First-principles data

crystal  space group  functional  unit cell volume [Å³]  number of formula units Z  volume per atom [Å³]
AgCuIn₂Te₄  I-42m  DFT-r2SCAN  513.3  2  32.08